Simulation summary

GaPrLi2S4 [#121], carriers: electrons by full matrix elements in PBEsol, on HSE06's bands => electron mobility μe (full matrix elements) 10 cm²/Vs
zinc-blende magnesium sulfide, carriers: both by full matrix elements in PBEsol, on HSE06's bands => electron mobility μe (full matrix elements) 230 cm²/Vs, μh from full matrix elements 8 cm²/Vs